Simulation summary

Within r2SCAN+rVV10, InGaSi₂Te₆ (R3, #146) is found to have a magnetic moment per formula unit of 0.00 μB.
bismuth iridate (Bi₂Ir₂O₇) (Fd-3m, #227) was studied in SCAN, where its magnetic moment per formula unit equals 0.00 μB.
ZrMoSe₄ (C2/m, #12) was studied in optB86b-vdW (remark: another spin order may be lower), where its magnetic moment per formula unit equals 0.82 μB.
Pb₃WO₆ (C2/c, #15) was studied in r2SCAN+rVV10, where its magnetic moment per formula unit equals 0.00 μB.
Within PBE, wurtzite zinc telluride is found to have a magnetic moment per formula unit of 0.00 μB.
Within r2SCAN, LiSiB (F-43m) is found to have a magnetic moment per formula unit of 0.00 μB.
Within r2SCAN+rVV10, K₂TiOS₂ (C2/c, #15) is found to have a magnetic moment per formula unit of 0.00 μB.
GdB6 (Pm-3m) was studied in PBE0 (remark: in its own antiferromagnetic order), where its magnetic moment per formula unit equals 0.00 μB.